Simulation summary

rhombohedral ordered InP0.25Sb0.75 in R3m, -4.5% isotropic strain within the (0001) plane by PET-OMAD-S (machine-learned potential) -> lowest ω_opt(Γ) (< 0 if imaginary) 25.27 cm-1
orthorhombic As4BIn4P in Imm2 by r²SCAN -> lowest ω_opt(Γ) (< 0 if imaginary) -158.4 cm-1
trigonal Ga3NPSb in P3m1, at a pressure of 6 GPa by MACE-MPA-0 (machine-learned potential) (remark: doubtful: it relaxed to a cell whose proportions differ from the given one's by over 8%) -> lowest ω_opt(Γ) (< 0 if imaginary) 17.40 cm-1
cubic Ba2P in Fm-3m by PBEsol -> lowest ω_opt(Γ) (< 0 if imaginary) 75.13 cm-1, average distance an electron travels between collisions at 300 K 3.502 nm
orthorhombic Bi3Sn in Pmm2 by HSE06 -> lowest ω_opt(Γ) (< 0 if imaginary) 10.29 cm-1
Ti4PdAu in Cmmm by EAM (force field) (remark: doubtful: it relaxed to a cell whose proportions differ from the given one's by over 8%) -> lowest ω_opt(Γ) (< 0 if imaginary) 102.0 cm-1
orthorhombic Au2In in Cmcm by LDA -> lowest ω_opt(Γ) (< 0 if imaginary) -34.03 cm-1
rhombohedral H6HgRuSr in R3m by PET-OMat-S+D3(BJ) (machine-learned potential) -> lowest ω_opt(Γ) (< 0 if imaginary) 67.45 cm-1
orthorhombic Al2Ru in Fddd, +0.5% isotropic strain within the (100) plane by MACE-MPA-0 (machine-learned potential) -> lowest ω_opt(Γ) (< 0 if imaginary) 125.6 cm-1
monoclinic AsBiSb2Sn2Zn2 in C2 by PET-MAD-S 1.6 (machine-learned potential) -> lowest ω_opt(Γ) (< 0 if imaginary) 53.50 cm-1
tetragonal Hg2MgS4Zn in I-42m by PBEsol -> lowest ω_opt(Γ) (< 0 if imaginary) 34.75 cm-1
rhombohedral ordered Mg0.25Cd0.75S in R3m, -1.5% isotropic strain within the (10-10) plane by PET-OMAD-S (machine-learned potential) -> lowest ω_opt(Γ) (< 0 if imaginary) 31.51 cm-1
tetragonal Ge2HgNiY in I-4m2, +2.25% isotropic strain within the (001) plane by WC -> lowest ω_opt(Γ) (< 0 if imaginary) -47.93 cm-1
tetragonal Ag2CaGe2 in I4/mmm by r²SCAN -> lowest ω_opt(Γ) (< 0 if imaginary) 67.20 cm-1
trigonal HgSe (mercury selenide) in P3_221, -2.25% axial strain in the [1-100] direction by SevenNet-l3i5 (machine-learned potential) -> lowest ω_opt(Γ) (< 0 if imaginary) 19.49 cm-1
monoclinic Na2ZrO3 (sodium zirconate) in C2/c by PBEsol -> lowest ω_opt(Γ) (< 0 if imaginary) 114.4 cm-1, mean clamped-ion dielectric constant 3.070, long-wavelength refractive index n_∞ averaged over polarisation directions 1.752 [experiment: refractive index 1.8 (at 589 nm, greatest principal value)]
tetragonal O10Pb4V3 in I4/mmm by SevenNet-0 (machine-learned potential) -> lowest ω_opt(Γ) (< 0 if imaginary) -50.54 cm-1
monoclinic Ag3CdPt6 in Pm, +2.25% isotropic strain within the (010) plane by r²SCAN -> lowest ω_opt(Γ) (< 0 if imaginary) 29.57 cm-1
CaCu5-type Pt5Sr, (10-10) biaxial strain, ε_∥ = +2.4%, ε_⊥ = 0 by r²SCAN -> lowest ω_opt(Γ) (< 0 if imaginary) 53.74 cm-1
tetragonal CuLaY2 in P4mm by LDA -> lowest ω_opt(Γ) (< 0 if imaginary) 70.90 cm-1
monoclinic Al4N3Sb in Pm by HSE06 -> lowest ω_opt(Γ) (< 0 if imaginary) 87.28 cm-1
Rb2AgAuCl5F in Fmm2 by PET-MAD-S 1.6+D3(BJ) (machine-learned potential) -> lowest ω_opt(Γ) (< 0 if imaginary) -53.83 cm-1
orthorhombic Co2CuSn2 in Pmma by PET-OMat-S (machine-learned potential) -> lowest ω_opt(Γ) (< 0 if imaginary) 87.89 cm-1
tetragonal AlAsGa2Sb2 in I-4m2, -2% axial strain in the [110] direction by PBEsol -> lowest ω_opt(Γ) (< 0 if imaginary) 55.30 cm-1